[LDA] VWP₂I₂ in No. 187: cell volume V = 121.5 Å³, number of formula units Z = 1
[r2SCAN] SnGa₂Fe in No. 56: unit-cell volume = 545.6 Å³, number of atoms in the cell = 32, volume per atom = 17.05 Å³
[r2SCAN] Nb2Ni7 in C2/m: volume of the unit cell (Z = 2) = 213.8 Å³, volume per atom = 11.88 Å³
[r2SCAN+D3(BJ)-ATM] InAg₃Mg₂ in No. 164: unit cell volume (6 atoms) = 109.2 Å³, volume per atom = 18.21 Å³
[r2SCAN+SOC] Ir₄Sc₂Mg₂B in No. 139: unit-cell volume = 272.5 Å³, number of formula units Z = 2
[r2SCAN] NaKTe in No. 129: volume of the conventional unit cell (6 atoms) = 209.7 Å³, volume per atom = 34.96 Å³
[r2SCAN] BiLu₂O₂ in No. 139: unit cell volume = 191.3 Å³, number of formula units Z = 2
[AM05] Ti₂ScN₃ in No. 164: cell volume V (6 atoms) = 58.90 Å³
[PBE] Nb₅Ge₃ in No. 140: unit cell volume (32 atoms) = 537.2 Å³
[r2SCAN+rVV10] CdBa₂S₃ in No. 62: volume of the conventional unit cell (24 atoms) = 669.1 Å³
[r2SCAN] D022 NbAl3 in I4/mmm: volume of the unit cell (8 atoms) = 126.1 Å³
[PBE+U] CoCa₃Ge₅O₁₄ in No. 150: unit cell volume (Z = 1) = 293.0 Å³
[mBEEF] HgCs₂IBr₃ in No. 71: unit cell volume (14 atoms) = 616.0 Å³, volume per atom = 44.00 Å³
[r2SCAN] TcTiSi in No. 189: conventional cell volume (9 atoms) = 127.6 Å³, volume per atom = 14.18 Å³
[r2SCAN] Ba2Mg3Sn2 in Cmcm: volume of the conventional unit cell (28 atoms) = 918.7 Å³, volume per atom = 32.81 Å³
[PBEsol] cubic K₂SiF₆ in No. 225: volume of the conventional unit cell = 529.2 Å³, number of atoms in the cell = 36, volume per atom = 14.70 Å³